Simulation summary

| compound | space group | functional | result |
|---|---|---|---|
| BaCoO6Si2 | C2/c, No. 15 | r2SCAN+U | unit cell volume 495.2 Å³; number of atoms in the cell 40 |
| PbS3Se2Zn4 | C2/m, No. 12 | r2SCAN meta-GGA | unit cell volume 397.0 Å³; number of atoms in the cell 20 |
| Pb2Cd2SSe3 | P3m1 | DFT (PBEsol) | unit cell volume 253.2 Å³; number of atoms in the cell 8 |
| CdInPS | R3m, No. 160 | r2SCAN meta-GGA | unit cell volume (hexagonal axes) 307.2 Å³; number of formula units Z 3 |
| C3Mo2TiV3 | P3m1, No. 156 | r2SCAN meta-GGA | unit cell volume 104.9 Å³; number of formula units Z 1 |
| 3R-S2Ta | - | r2SCAN+rVV10 | unit cell volume (hexagonal axes) 176.3 Å³; number of formula units Z 3 |
| ordered In0.5Ga0.5As | P3m1, No. 156 | RPBE | unit cell volume 110.2 Å³; number of atoms in the cell 4 |
| AlCu6Zn | Fm-3m, No. 225 | r2SCAN meta-GGA | unit cell volume 384.6 Å³; number of formula units Z 4 |